Simulation summary

compound & symmetry & method & result \\
\hline
C8H12ClNO6 & P-1 & r2SCAN+rVV10 & unit cell volume 485.0 Å³; number of formula units Z 2 \\
Sr3W2O7 & I4/mmm & DFT (r2SCAN) & unit cell volume (Z = 2) 326.2 Å³ \\